Ba2Pt3CuGa4 in P-4m2 was studied in r²SCAN, where its D(EF) with spin-orbit interaction equals 0.52 per eV per atom.